Computed values

ScTi3Cu2 (P4mm) by r2SCAN -> field gradient Vzz (Sc) -3.31 ×10²¹ V/m², field gradient's asymmetry (Sc) 0.00, quadrupole coupling size (Sc) 17.6 MHz, highest NQR line (Sc) 3.77 MHz
monoclinic Sc2Pd4Zn3 (C2/m) by r2SCAN -> field gradient Vzz (Sc) 1.97 ×10²¹ V/m², field gradient's asymmetry (Sc) 0.12, quadrupole coupling size (Sc) 10.5 MHz, highest NQR line (Sc) 2.24 MHz